With r2SCAN, we obtain for B2 Ni5 O10 Zr1 (Pnma) a unit cell volume of 697.7 Å³ and a number of formula units Z of 4.
With rigid-ion Morse (force field), we obtain for Ba1 Mg2 O7 Si2 (C2/c) a unit cell volume (96 atoms) of 1278 Å³.
With r2SCAN+D4, we obtain for ZnAl₂O₄ spinel (Fd3̄m) a unit cell volume (Z = 8) of 523.3 Å³.
Calculations on D03 NdMg₃ with r2SCAN yield a unit cell volume (16 atoms) of 405.8 Å³.